First-principles data

Calculations on Co2Hf3Ru [P-3m1] with GGA-PBEsol yield a unit cell volume (12 atoms) of 189.0 Å³.

With SevenNet-0 (machine-learned potential), we obtain for Ba2CuO2Cl [R-3m] a conventional cell volume (hexagonal axes, Z = 3) of 460.7 Å³.

Calculations on CaAu2GaGe [I4mm] with r2SCAN meta-GGA yield a cell volume of 203.7 Å³ and a number of formula units Z of 2.

With HSE06 hybrid DFT, we obtain for CdSb8Zn3 [P1] a volume of the unit cell of 391.0 Å³ and a number of formula units Z of 1.

Calculations on Ca8Pd [Fm-3m] with r2SCAN meta-GGA yield a cell volume V of 1429 Å³ and a number of atoms in the cell of 36.

Calculations on FMg2N [I41/amd] with OFR2 yield a volume of the unit cell of 173.3 Å³ and a number of formula units Z of 4.

Calculations on BaO6SrTi2 [Fm-3m] with PET-OMat-S+D3(BJ) (machine-learned potential) yield a unit cell volume (40 atoms) of 498.1 Å³.

With GGA-PBEsol, we obtain for Ca2MgTe3 [P-3m1] a unit cell volume of 176.2 Å³, a number of formula units Z of 1 and a volume per atom of 29.37 Å³.